Simulation summary

| Crystal | Symmetry | Theory | Result |
|---|---|---|---|
| SrNiF₄ | Cmcm | GGA-PBEsol | volume of the conventional unit cell 324.3 Å³; number of atoms in the cell 24 |
| SrTiO₃ | P4mm | PBE+rVV10L | unit cell volume 60.93 Å³; number of formula units Z 1 |